Compound & Space group & Method & Result \\
\hline
Fe2NiP2Ru & Pmc21, #26 & r²SCAN & unit cell volume (Z = 2) 136.3 Å³ \\
C2HfTa & P4/mmm, #123 & GGA-PBE & unit cell volume 47.24 Å³; number of atoms in the cell 4 \\